Simulation summary

## W$_{3}$MoC$_{4}$ (space group Pmm2)
HISS+SOC results
density of states within about 0.2 eV of the Fermi energy: 0.088 states/eV per atom

## Ba$_{3}$Pr$_{2}$UAs$_{6}$ (space group C2/m)
HSE06 hybrid DFT results
remark: 4f levels left out
calculated band gap: 0.96 eV

## BaGeB$_{2}$Se$_{6}$ (space group P1)
r2SCAN meta-GGA results
largest longitudinal piezoelectric stress constant: 0.74 C/m²
maximum longitudinal piezoelectric strain constant: 17.5 pC/N
highest shear-mode piezoelectric charge coefficient: 34.7 pC/N
magnitude of d$_{h}$: 8.1 pC/N
maximum longitudinal g coefficient: 163 mV m/N
max. thickness-mode k²: 6.1 %

## Ba$_{2}$HfSe$_{4}$ (space group I4/mmm), (001) in-plane biaxial strain of +1%
r2SCAN meta-GGA results
V/N: 31.7 Å³/atom

## 3R-WS$_{2}$
r2SCAN meta-GGA results
Kurtz–Perry effective second-harmonic generation coefficient d$_{KP}$: 16.7 pm/V
largest nonlinear optical coefficient d with fundamental and second harmonic polarised in the same direction: 23.5 pm/V
Miller's ratio: 0.018 pm/V

## Cd3Ir2Ag (space group P4/mmm)
DFT (PBEsol) results
C33: 167.9 GPa
C44: 86.84 GPa
Poisson's ratio (Voigt–Reuss–Hill average): 0.372

## C$_{11}$H$_{15}$N$_{3}$O$_{3}$ (space group P2$_{1}$)
r²SCAN+rVV10 results
number of 2p electrons per nitrogen atom in filled states: 2.6
VBM-referenced center of mass of the occupied N 2p partial DOS: -5.63 eV

## rock-salt PbTe (space group Fm$\bar{3}$m), conduction electrons
r²SCAN + SOC results
remark: The undoped crystal's own electrons and holes change the coefficient by 10 μV/K or more up to 10¹⁸ per cm³ at 300 K, up to 10¹⁹ at 600 K and up to 10¹⁹ at 900 K, and the second set's often at heavier doping and lower temperature too. Those values hang on the gap, and on giving electrons and holes the same relaxation time. r2SCAN usually makes a gap too narrow. HSE06 gives these bands a gap of 0.20 eV
peak relaxation-time-normalized power factor at room temperature with S at least 100 μV K⁻¹ in absolute value: 4.4 ×10¹⁰ W/(m K² s)
peak relaxation-time-normalized power factor at 600 K with S at least 100 μV K⁻¹ in absolute value: 16 ×10¹⁰ W/(m K² s)
peak relaxation-time-normalized power factor at 900 K with S at least 100 μV K⁻¹ in absolute value: 52 ×10¹⁰ W/(m K² s)